Simulation summary

compound	symmetry	functional	total magnetic moment per atom [μB per atom]
MgB4O6(OH)2	P2	HSE06+D3	0.00